{"compound": "O1 Sb2 Te2", "space_group": "C2/m", "method": "HSE06 + SOC", "undoped Seebeck coefficient (third, 300 K) [μV/K]": 350, "undoped Seebeck coefficient (third, 600 K) [μV/K]": 208, "undoped Seebeck coefficient (third, 900 K) [μV/K]": 170}
{"compound": "2H-WSe₂", "system": "Sc atom occupying a W lattice site (Sc(W))", "method": "r2SCAN+rVV10 with HSE06 band edges", "remark": "further charges may be stable", "zero phonon line (electron capture at charge 0) [eV]": 1.07, "relaxation energy (electron capture at charge 0) [eV]": 0.03, "emission peak if radiative (electron capture at charge 0) [eV]": 1.04, "emission width at 300 K (electron capture at charge 0) [eV]": 0.10}